{"formula": "Cu2BeGeS4", "sg": "I-42m", "xc": "HSE06 + SOC", "a-axis electrical conductivity per relaxation time σ/τ of the undoped material at 900 K [×10¹⁸ per Ω m s]": 0.00090, "intrinsic σ/τ along c at 900 K [×10¹⁸ per Ω m s]": 0.00041}
{"formula": "As2 Mg1 Zn2", "sg": "P-3m1, trigonal", "xc": "HSE06 + SOC", "intrinsic σ/τ at 300 K [×10¹⁸ per Ω m s]": 3.4e-05, "intrinsic σ/τ at 600 K [×10¹⁸ per Ω m s]": 0.030, "intrinsic σ/τ at 900 K [×10¹⁸ per Ω m s]": 0.37}
{"formula": "Ag1 O6 Sb1 Te1", "sg": "P-31c, trigonal", "xc": "r²SCAN + SOC", "remark": "The undoped crystal's own electrons and holes change the coefficient by 10 μV/K or more up to 10¹⁸ per cm³ at 600 K and up to 10²⁰ at 900 K, and the second set's often at heavier doping and lower temperature too. Those values, of which some even have their sign reversed, hang on the gap, and on giving electrons and holes the same relaxation time. r2SCAN usually makes a gap too narrow. HSE06 gives these bands a gap of 1.85 eV", "intrinsic σ/τ at 600 K [×10¹⁸ per Ω m s]": 0.028, "intrinsic σ/τ at 900 K [×10¹⁸ per Ω m s]": 0.37}
{"formula": "black P", "sg": "Cmce", "xc": "HSE06 + SOC", "intrinsic σ/τ at 300 K [×10¹⁸ per Ω m s]": 0.00039, "intrinsic σ/τ at 600 K [×10¹⁸ per Ω m s]": 0.059, "intrinsic σ/τ at 900 K [×10¹⁸ per Ω m s]": 0.44}
{"formula": "Ba2Ca2P2O", "sg": "I4/mmm", "xc": "HSE06 + SOC", "intrinsic σ/τ at 600 K [×10¹⁸ per Ω m s]": 8.4e-05, "intrinsic σ/τ at 900 K [×10¹⁸ per Ω m s]": 0.0056}
{"formula": "dzharkenite (iron diselenide)", "xc": "HSE06 + SOC", "intrinsic σ/τ at 900 K [×10¹⁸ per Ω m s]": 0.00086}
{"formula": "Ag2 Ba1 Ge1 S3 Se1", "sg": "P1, triclinic", "xc": "r²SCAN + SOC", "remark": "The undoped crystal's own electrons and holes change the coefficient by 10 μV/K or more up to 10¹⁸ per cm³ at 900 K, and the second set's often at heavier doping and lower temperature too. Those values hang on the gap, and on giving electrons and holes the same relaxation time. r2SCAN usually makes a gap too narrow. HSE06 gives these bands a gap of 1.46 eV", "undoped electrical conductivity over relaxation time along the best-conducting direction at 600 K [×10¹⁸ per Ω m s]": 0.00062, "undoped electrical conductivity over relaxation time along the best-conducting direction at 900 K [×10¹⁸ per Ω m s]": 0.022, "second-largest principal value of intrinsic σ/τ at 600 K [×10¹⁸ per Ω m s]": 0.00051, "second-largest principal value of intrinsic σ/τ at 900 K [×10¹⁸ per Ω m s]": 0.018, "undoped electrical conductivity normalised by relaxation time τ (third principal axis, 600 K) [×10¹⁸ per Ω m s]": 0.00037, "undoped electrical conductivity normalised by relaxation time τ (third principal axis, 900 K) [×10¹⁸ per Ω m s]": 0.013}
{"formula": "Cs1 Ga7", "sg": "R-3m, rhombohedral", "xc": "r²SCAN + SOC", "remark": "The undoped crystal's own electrons and holes change the coefficient by 10 μV/K or more up to 10²⁰ per cm³ at 300 K, up to 10²⁰ at 600 K and up to 10²⁰ at 900 K, and the second set's often at heavier doping and lower temperature too. Those values, of which some even have their sign reversed, hang on the overlap, and on giving electrons and holes the same relaxation time. r2SCAN can close a real gap. HSE06 gives these bands no gap", "intrinsic σ/τ at 300 K [×10¹⁸ per Ω m s]": 130, "intrinsic σ/τ at 600 K [×10¹⁸ per Ω m s]": 120, "intrinsic σ/τ at 900 K [×10¹⁸ per Ω m s]": 120}
{"formula": "Tb2MgGe2", "sg": "P4/mbm", "xc": "r²SCAN + SOC", "remark": "The undoped crystal's own electrons and holes change the coefficient by 10 μV/K or more up to 10²¹ per cm³ at 300 K, up to 10²¹ at 600 K and up to 10²¹ at 900 K, and the second set's often at heavier doping and lower temperature too. Those values hang on the overlap, and on giving electrons and holes the same relaxation time. r2SCAN can close a real gap. In the DFT code and without spin-orbit coupling, HSE06 gives these bands no gap", "a-axis electrical conductivity per relaxation time σ/τ of the undoped material at 300 K [×10¹⁸ per Ω m s]": 110, "a-axis electrical conductivity per relaxation time σ/τ of the undoped material at 600 K [×10¹⁸ per Ω m s]": 110, "a-axis electrical conductivity per relaxation time σ/τ of the undoped material at 900 K [×10¹⁸ per Ω m s]": 110, "intrinsic σ/τ along c at 300 K [×10¹⁸ per Ω m s]": 210, "intrinsic σ/τ along c at 600 K [×10¹⁸ per Ω m s]": 210, "intrinsic σ/τ along c at 900 K [×10¹⁸ per Ω m s]": 210}
{"formula": "germanium(II) sulfide (GeS)", "sg": "P21/m, monoclinic", "xc": "r²SCAN + SOC", "remark": "The undoped crystal's own electrons and holes change the coefficient by 10 μV/K or more up to 10¹⁹ per cm³ at 600 K and up to 10¹⁹ at 900 K, and the second set's often at heavier doping and lower temperature too. Those values hang on the gap, and on giving electrons and holes the same relaxation time. r2SCAN usually makes a gap too narrow. HSE06 gives these bands a gap of 0.47 eV", "undoped electrical conductivity normalised by relaxation time τ (third principal axis, 300 K) [×10¹⁸ per Ω m s]": 0.0046, "undoped electrical conductivity normalised by relaxation time τ (third principal axis, 600 K) [×10¹⁸ per Ω m s]": 0.11, "undoped electrical conductivity normalised by relaxation time τ (third principal axis, 900 K) [×10¹⁸ per Ω m s]": 0.40}
{"formula": "YAgSe2", "sg": "P-421m", "xc": "HSE06 + SOC", "intrinsic σ/τ at 900 K [×10¹⁸ per Ω m s]": 3.5e-05}
{"formula": "Ag2 Ba1 S1 Se3 Ti1", "sg": "P1, triclinic", "xc": "HSE06 + SOC", "intrinsic σ/τ at 900 K [×10¹⁸ per Ω m s]": 0.0022}
{"formula": "Ba4 Bi2 O1", "sg": "I4mm, tetragonal", "xc": "HSE06 + SOC", "a-axis electrical conductivity per relaxation time σ/τ of the undoped material at 300 K [×10¹⁸ per Ω m s]": 0.00012, "a-axis electrical conductivity per relaxation time σ/τ of the undoped material at 600 K [×10¹⁸ per Ω m s]": 0.035, "a-axis electrical conductivity per relaxation time σ/τ of the undoped material at 900 K [×10¹⁸ per Ω m s]": 0.29, "intrinsic σ/τ along c at 300 K [×10¹⁸ per Ω m s]": 1.3e-05, "intrinsic σ/τ along c at 600 K [×10¹⁸ per Ω m s]": 0.0039, "intrinsic σ/τ along c at 900 K [×10¹⁸ per Ω m s]": 0.034}
{"formula": "Y3Ag3SnS8", "sg": "R-3m", "xc": "r²SCAN + SOC", "remark": "The undoped crystal's own electrons and holes change the coefficient by 10 μV/K or more up to 10¹⁹ per cm³ at 600 K and up to 10²⁰ at 900 K, and the second set's often at heavier doping and lower temperature too. Those values, of which some even have their sign reversed, hang on the gap, and on giving electrons and holes the same relaxation time. r2SCAN usually makes a gap too narrow. HSE06 gives these bands a gap of 1.05 eV", "a-axis electrical conductivity per relaxation time σ/τ of the undoped material at 300 K [×10¹⁸ per Ω m s]": 0.00072, "a-axis electrical conductivity per relaxation time σ/τ of the undoped material at 600 K [×10¹⁸ per Ω m s]": 0.15, "a-axis electrical conductivity per relaxation time σ/τ of the undoped material at 900 K [×10¹⁸ per Ω m s]": 1.1, "intrinsic σ/τ along c at 300 K [×10¹⁸ per Ω m s]": 0.00035, "intrinsic σ/τ along c at 600 K [×10¹⁸ per Ω m s]": 0.066, "intrinsic σ/τ along c at 900 K [×10¹⁸ per Ω m s]": 0.45}
{"formula": "thallium indium sulfide (TlInS2)", "sg": "R-3m, rhombohedral", "xc": "r²SCAN + SOC", "remark": "The undoped crystal's own electrons and holes change the coefficient by 10 μV/K or more up to 10¹⁸ per cm³ at 900 K, and the second set's often at heavier doping and lower temperature too. Those values hang on the gap, and on giving electrons and holes the same relaxation time. r2SCAN usually makes a gap too narrow. HSE06 gives these bands a gap of 1.21 eV", "a-axis electrical conductivity per relaxation time σ/τ of the undoped material at 600 K [×10¹⁸ per Ω m s]": 0.00087, "a-axis electrical conductivity per relaxation time σ/τ of the undoped material at 900 K [×10¹⁸ per Ω m s]": 0.030, "intrinsic σ/τ along c at 600 K [×10¹⁸ per Ω m s]": 0.0028, "intrinsic σ/τ along c at 900 K [×10¹⁸ per Ω m s]": 0.088}
{"formula": "Ge1 In2 Se4", "sg": "C2/m, monoclinic", "xc": "HSE06 + SOC", "intrinsic σ/τ at 300 K [×10¹⁸ per Ω m s]": 6.7e-05, "intrinsic σ/τ at 600 K [×10¹⁸ per Ω m s]": 0.045, "intrinsic σ/τ at 900 K [×10¹⁸ per Ω m s]": 0.51}
{"formula": "Al1 Ga4 Sb5", "sg": "R3m, rhombohedral", "xc": "r²SCAN + SOC", "remark": "The undoped crystal's own electrons and holes change the coefficient by 10 μV/K or more up to 10¹⁸ per cm³ at 600 K and up to 10¹⁹ at 900 K, and the second set's often at heavier doping and lower temperature too. Those values, of which some even have their sign reversed, hang on the gap, and on giving electrons and holes the same relaxation time. r2SCAN usually makes a gap too narrow. HSE06 gives these bands a gap of 0.76 eV", "intrinsic σ/τ at 300 K [×10¹⁸ per Ω m s]": 0.00028, "intrinsic σ/τ at 600 K [×10¹⁸ per Ω m s]": 0.042, "intrinsic σ/τ at 900 K [×10¹⁸ per Ω m s]": 0.34}
{"formula": "Ba2 Se2 Te1", "sg": "I4/mmm, tetragonal", "xc": "HSE06 + SOC", "a-axis electrical conductivity per relaxation time σ/τ of the undoped material at 900 K [×10¹⁸ per Ω m s]": 7.3e-05, "intrinsic σ/τ along c at 900 K [×10¹⁸ per Ω m s]": 0.00013}
{"formula": "Bi2 Ca2 O1 Sr2", "sg": "I4/mmm, tetragonal", "xc": "HSE06 + SOC", "a-axis electrical conductivity per relaxation time σ/τ of the undoped material at 600 K [×10¹⁸ per Ω m s]": 0.0028, "a-axis electrical conductivity per relaxation time σ/τ of the undoped material at 900 K [×10¹⁸ per Ω m s]": 0.058, "intrinsic σ/τ along c at 600 K [×10¹⁸ per Ω m s]": 0.00045, "intrinsic σ/τ along c at 900 K [×10¹⁸ per Ω m s]": 0.011}
{"formula": "Ag1 Cu1 Ga2 O4", "sg": "P-6m2, hexagonal", "xc": "r²SCAN + SOC", "remark": "The undoped crystal's own electrons and holes change the coefficient by 10 μV/K or more up to 10¹⁹ per cm³ at 600 K and up to 10²⁰ at 900 K, and the second set's often at heavier doping and lower temperature too. Those values, of which some even have their sign reversed, hang on the gap, and on giving electrons and holes the same relaxation time. r2SCAN usually makes a gap too narrow. HSE06 gives these bands a gap of 1.64 eV", "intrinsic σ/τ at 600 K [×10¹⁸ per Ω m s]": 0.041, "intrinsic σ/τ at 900 K [×10¹⁸ per Ω m s]": 0.44}
{"formula": "Ca1 Cd2 Sb2", "sg": "P-3m1, trigonal", "xc": "HSE06 + SOC", "intrinsic σ/τ at 300 K [×10¹⁸ per Ω m s]": 2.2e-05, "intrinsic σ/τ at 600 K [×10¹⁸ per Ω m s]": 0.019, "intrinsic σ/τ at 900 K [×10¹⁸ per Ω m s]": 0.25}
{"formula": "yttrium diselenide (YSe2)", "sg": "P21/c, monoclinic", "xc": "r²SCAN + SOC", "remark": "The undoped crystal's own electrons and holes change the coefficient by 10 μV/K or more up to 10¹⁹ per cm³ at 600 K and up to 10¹⁹ at 900 K, and the second set's often at heavier doping and lower temperature too. Those values hang on the gap, and on giving electrons and holes the same relaxation time. r2SCAN usually makes a gap too narrow. HSE06 gives these bands a gap of 0.54 eV", "undoped electrical conductivity over relaxation time along the best-conducting direction at 300 K [×10¹⁸ per Ω m s]": 0.044, "undoped electrical conductivity over relaxation time along the best-conducting direction at 600 K [×10¹⁸ per Ω m s]": 1.4, "undoped electrical conductivity over relaxation time along the best-conducting direction at 900 K [×10¹⁸ per Ω m s]": 5.4, "second-largest principal value of intrinsic σ/τ at 300 K [×10¹⁸ per Ω m s]": 0.023, "second-largest principal value of intrinsic σ/τ at 600 K [×10¹⁸ per Ω m s]": 0.79, "second-largest principal value of intrinsic σ/τ at 900 K [×10¹⁸ per Ω m s]": 3.1}
{"formula": "Se6 Ti1 Zr2", "sg": "C2/m, monoclinic", "xc": "r²SCAN + SOC", "remark": "The undoped crystal's own electrons and holes change the coefficient by 10 μV/K or more up to 10¹⁹ per cm³ at 300 K, up to 10²⁰ at 600 K and up to 10²⁰ at 900 K, and the second set's often at heavier doping and lower temperature too. Those values hang on the gap, and on giving electrons and holes the same relaxation time. r2SCAN usually makes a gap too narrow. HSE06 gives these bands a gap of 0.47 eV", "intrinsic σ/τ at 300 K [×10¹⁸ per Ω m s]": 0.34, "intrinsic σ/τ at 600 K [×10¹⁸ per Ω m s]": 2.9, "intrinsic σ/τ at 900 K [×10¹⁸ per Ω m s]": 7.6}
{"formula": "Al1 Ga1 In2 Te4", "sg": "C2, monoclinic", "xc": "r²SCAN + SOC", "remark": "The undoped crystal's own electrons and holes change the coefficient by 10 μV/K or more up to 10¹⁹ per cm³ at 600 K and up to 10²⁰ at 900 K, and the second set's often at heavier doping and lower temperature too. Those values, of which some even have their sign reversed, hang on the gap, and on giving electrons and holes the same relaxation time. r2SCAN usually makes a gap too narrow. HSE06 gives these bands a gap of 0.70 eV", "intrinsic σ/τ at 300 K [×10¹⁸ per Ω m s]": 0.00051, "intrinsic σ/τ at 600 K [×10¹⁸ per Ω m s]": 0.16, "intrinsic σ/τ at 900 K [×10¹⁸ per Ω m s]": 1.4}